First-principles data

formula, symmetry, case, theory, remark, result
Nb₂O₆Sn, C2/c, -1.2% uniaxial strain along [100], r2SCAN, -, lowest optical phonon at the zone centre (negative if imaginary) 53.33 cm⁻¹; mean electronic relative permittivity 6.239; long-wavelength refractive index (mean over directions) 2.498
CuRbS₃Th, Cmcm, at 300 K, r2SCAN+rVV10, -, lattice thermal conductivity (a) 2.7 W/(m K); lattice thermal conductivity (b) 0.75 W/(m K); lattice thermal conductivity (c) 2.1 W/(m K)
Nb₈O₁₄Sr, Pbam, -, r2SCAN, -, "electrons per atom (filled shells, Nb 4d) 3.1; band centre from the valence band top (filled shells, Nb 4d) -3.65 eV; electrons per atom (filled shells, O 2p) 4.9; band centre from the valence band top (filled shells, O 2p) -5.04 eV"
SbSc₃Te₂, Immm, -, r2SCAN+rVV10, -, elastic constant (C44) 24.9 GPa; elastic constant (C55) 68.5 GPa; elastic constant (C66) 24.4 GPa
C₁₅H₁₂BrFN₂O₄, P1, -, r2SCAN+rVV10, -, formation energy -0.12 eV per atom
Al₂Rh₂Y, I4/mmm, -, mBEEF, -, volume 17.6 Å³ per atom
Au₂Br₈Sr, I422, -, HSE06, -, theoretical least direct gap 1.67 eV; theoretical band gap with spin-orbit coupling 1.48 eV; theoretical least direct gap with spin-orbit coupling 1.66 eV
amorphous Sb57Se43, -, -, r2SCAN+rVV10, a learned potential made the glass, electronic dielectric constant 17.3; static dielectric constant 39.8
Cd₂SeTe, R3m, -, r2SCAN+D3, -, Debye mean of the sound speeds 1.76 km/s; highest sound speed in any direction 3.63 km/s; lowest sound speed in any direction 1.18 km/s; acoustic impedance of a polycrystal 19.4 MRayl; least lattice thermal conductivity at 300 K by Cahill's model 0.36 W/(m K)
CdZnSe2, Pmn21, "F on Se's site, site 2a at 0 0.1 0.61, in the growth that favours it most", r2SCAN+rVV10 with HSE06 band edges, -, formation energy with Fermi level at valence band top (charge +1) -0.21 eV; formation energy with Fermi level at valence band top (charge 0) 1.40 eV; formation energy with Fermi level at valence band top (charge -1) 2.63 eV
AlAuCu₂, P4/mmm, -, TM, doubtful: it includes the strain energy of another functional's geometry, formation energy -0.20 eV per atom
F₅GaTi, C2/c, -, r2SCAN+U shifted to the HSE06 gap, -, refractive index at long wavelengths 1.76; electronic permittivity 3.08; refractive index at 589 nm 1.83; birefringence at long wavelengths 0.106; birefringence at 589 nm 0.137; onset of direct absorption at 1 per μm 2.90 eV
NaCeP2Se6, P21/c, -, BLYP, -, lattice constant a 13.042 Å; lattice constant b 7.977 Å; lattice constant c 12.163 Å; cell angle β 113.42 degrees
Li₄N₆Sn₂Sr₃, C2/m, -, SevenNet-0 (machine-learned potential), doubtful: the cell is unstable against strain in DFT, bulk modulus 70 GPa
Ba₂Sn, Pnma, "hydrogen at an interstitial site (Hᵢ), in the growth that favours it most", r2SCAN with HSE06 band edges, further charges may be stable, formation energy with Fermi level in mid gap 0.60 eV
F₆HgRbSc, P312, -, SOGGA, -, bulk modulus 27 GPa
C₂Mo₃, Pnma, -, r2SCAN, -, magnetic moment 0.00 μB per atom
Au₂Nb, I4/mmm, -, MACE-MPA-0 (machine-learned potential), -, formation energy -0.06 eV per atom
Ca3MnN3, R-3c, -, r2SCAN, -, volume 15.9 Å³ per atom
CaIn₂O₆Sn, R3, at 9 GPa, r2SCAN, -, volume 12.4 Å³ per atom
CoSn₂, C2/m, -, r2SCAN, -, elastic constant (C11) 91.3 GPa; elastic constant (C12) 29.4 GPa; elastic constant (C13) 31.3 GPa; elastic constant (C22) 100 GPa; elastic constant (C23) 36.4 GPa; elastic constant (C33) 197 GPa
La2HfO5, Pnma, at 600 K, r2SCAN, -, lattice thermal conductivity 2.9 W/(m K); isotopically pure lattice thermal conductivity 2.9 W/(m K); lattice thermal conductivity in 100 nm grains 2.2 W/(m K); lattice thermal diffusivity 1.2 mm²/s; isochoric heat capacity 2.39 MJ/(m³ K); heat capacity weighted anharmonic linewidth percent of frequency 5.2
Au₃La₄Pd, Pmm2, -, r2SCAN, -, states at the Fermi level per eV per atom of its element (La 5d) 1.07; states at the Fermi level per eV per atom of its element (La 4f) 0.11; states at the Fermi level per eV per atom of its element (Pd 4d) 0.096; states at the Fermi level per eV per atom of its element (Au 5d) 0.052
AgScSe₂, R-3m, -, r2SCAN+rVV10, -, formation energy -1.25 eV per atom